Calculated properties

Q: What does PET-OMat-S (machine-learned potential) give for SrAu2Sn2 (space group P21/m)?
A: The compression modulus is 58 GPa.

Q: What does r2SCAN+rVV10 give for La5InTe4 (space group I4/m)?
A: The compression modulus is 56 GPa.

Task: estimate the r2SCAN result for Ti₂ZrScN₄ (space group No. 10).
Answer: compression modulus 263 GPa

Task: estimate the PBEsol result for K₃RbO₂ (space group No. 115).
Answer: compression modulus 30 GPa

Q: What does PET-OMAD-S (machine-learned potential) give for TaAu (space group P4/nmm)?
A: The compression modulus is 189 GPa.

Task: estimate the r2SCAN result for Cu₃YBa₄O₉ (space group No. 223).
Answer: compression modulus 117 GPa

Q: What does r2SCAN give for AlMg₂BiO₆ (space group No. 146)?
A: The compression modulus is 172 GPa.

Task: estimate the r2SCAN result for Ga₆MoTi (space group No. 65).
Answer: compression modulus 133 GPa

Task: estimate the r2SCAN+rVV10 result for Sr(ClO₄)₂·4H₂O (space group No. 2).
Answer: compression modulus 26 GPa

Q: What does r2SCAN give for orthorhombic SrPbO3 (space group Pnma)?
A: The compression modulus is 124 GPa.

When CuWO4 (P-1) is measured, the bulk modulus is 139 GPa.
Q: What does r2SCAN+U+rVV10 give for monoclinic wolframite-type cupric tungstate?
A: The compression modulus is 161 GPa.

Q: What does r2SCAN give for NbCu₂GdSr₂O₈ (space group No. 140)?
A: The compression modulus is 144 GPa.